We ran r²SCAN+rVV10 on Tl$_{2}$PbBr$_{4}$ (I$\bar{4}$2d) and found that its cell volume (Z = 4) is 881.2 Å³.

We ran MACE-MPA-0 (machine-learned potential) on TaNbCo$_{4}$ (Cmc2$_{1}$) and found that its cell volume (24 atoms) is 307.4 Å³ and its volume per atom is 12.81 Å³.

When tetragonal ErFe2Si2 (I4/mmm) is calculated with r2SCAN meta-GGA, the cell volume is 152.8 Å³, the number of formula units Z is 2 and the volume per atom is 15.28 Å³.

We ran r²SCAN+rVV10 on Rb$_{3}$BaSbTe (P$\bar{6}$m2) and found that its cell volume (Z = 1) is 242.2 Å³.

We ran DFT (PBEsol) on CsYSc4Zr2N8 (R-3m) and found that its cell volume (hexagonal axes) is 625.0 Å³ and its number of atoms in the cell is 48.

We ran DFT (PBEsol) on Ba$_{4}$O$_{3}$ (P$\bar{4}$3m) and found that its cell volume (Z = 1) is 217.4 Å³ and its volume per atom is 31.06 Å³.

We ran r2SCAN meta-GGA on GdPd$_{2}$In (Immm) and found that its cell volume (Z = 2) is 156.9 Å³.

When TaPt$_{2}$S$_{6}$ (C2/m) is calculated with rev-vdW-DF2, the cell volume (Z = 2) is 346.7 Å³.

When Ti3V2C5 (C2/m) is calculated with r2SCAN meta-GGA, the cell volume (Z = 2) is 191.9 Å³.

When MgI$_{2}$·H$_{2}$O (Pnma) is calculated with r²SCAN+rVV10, the cell volume (Z = 4) is 511.4 Å³.

We ran r²SCAN+U on Cu3Ti2Nb2O12 (C2/m) and found that its cell volume (38 atoms) is 413.1 Å³ and its volume per atom is 10.87 Å³.

We ran MACE-MPA-0 (machine-learned potential) on RuRh$_{2}$Al$_{3}$ (P$\bar{3}$m1) and found that its cell volume is 80.98 Å³ and its number of formula units Z is 1.